{"formula": "Sc3Ru2PtGa3", "sg": "P-62m", "xc": "r2SCAN meta-GGA", "heat of formation [eV atom⁻¹]": -0.76}
{"formula": "Cs2Sc2PaTe6", "sg": "C2/m", "xc": "r²SCAN+rVV10", "protactinium site moment [μ_B]": 1.05}